r2SCAN+rVV10 run on Cs5SbO4F2 (Amm2) finished: cell volume per atom = 25.9 Å^3/atom
HSE06+D3 run on TlAl7P8S32 (P-4, tetragonal) finished: cell volume per atom = 21.5 Å^3/atom